DFT results

Calculations on holes in Ba6Mg7H26 [Immm] with HSE06 + spin-orbit coupling yield a 900 K Seebeck coefficient when doped to 1e+18 carriers per cubic centimeter of 697 uV/K, a 900 K Seebeck coefficient when doped to 1e+19 carriers per cubic centimeter of 498 uV/K, a 900 K Seebeck coefficient when doped to 1e+20 carriers per cubic centimeter of 299 uV/K and a 900 K Seebeck coefficient when doped to 1e+21 carriers per cubic centimeter of 93 uV/K.
Calculations on electrons in AgTaF6 [P42/mcm] with HSE06 + spin-orbit coupling (remark: The electrons are so heavy that they may hop rather than move in bands, which the calculation assumes) yield a 900 K Seebeck coefficient when doped to 1e+18 carriers per cubic centimeter of -840 uV/K, a 900 K Seebeck coefficient when doped to 1e+19 carriers per cubic centimeter of -642 uV/K, a 900 K Seebeck coefficient when doped to 1e+20 carriers per cubic centimeter of -444 uV/K and a 900 K Seebeck coefficient when doped to 1e+21 carriers per cubic centimeter of -247 uV/K.
Calculations on conduction electrons in TmRbS₂ [#166] with HSE06 yield a 900 K Seebeck coefficient when doped to 1e+18 carriers per cubic centimeter of -669 uV/K, a 900 K Seebeck coefficient when doped to 1e+19 carriers per cubic centimeter of -471 uV/K, a 900 K Seebeck coefficient when doped to 1e+20 carriers per cubic centimeter of -276 uV/K and a 900 K Seebeck coefficient when doped to 1e+21 carriers per cubic centimeter of -110 uV/K.
Calculations on holes in PbPtF6 [R-3m] with r²SCAN + spin-orbit coupling yield a 900 K Seebeck coefficient when doped to 1e+18 carriers per cubic centimeter of 818 uV/K, a 900 K Seebeck coefficient when doped to 1e+19 carriers per cubic centimeter of 620 uV/K, a 900 K Seebeck coefficient when doped to 1e+20 carriers per cubic centimeter of 421 uV/K and a 900 K Seebeck coefficient when doped to 1e+21 carriers per cubic centimeter of 220 uV/K.